Simulation summary

Formula, Space group, Case, Theory, Remark, Result
C₁₄H₁₀O₂, "P-1, #2", -, DFT-HSE06, -, calculated least direct gap 3.33 eV; calculated band gap with spin-orbit coupling 3.33 eV
ScAu₄, "I4/m, #87", uniaxial [110] strain of +2.4%, PET-OMat-S (machine-learned potential), without LO-TO splitting, top optical phonon 208 cm⁻¹